[HSE] zinc-blende BePo (F-43m): unit cell volume (Z = 4) = 199.6 Å³, volume per atom = 24.95 Å³
[r2SCAN+rVV10] Ag1 Au1 Te2 (Immm, No. 71): unit cell volume (Z = 2) = 211.2 Å³
[HSE] C2 N1 Nb1 W2 (Amm2, No. 38): unit-cell volume = 125.2 Å³, number of atoms in the cell = 12
[HSE] chalcopyrite MgGeAs2: cell volume V (16 atoms) = 394.9 Å³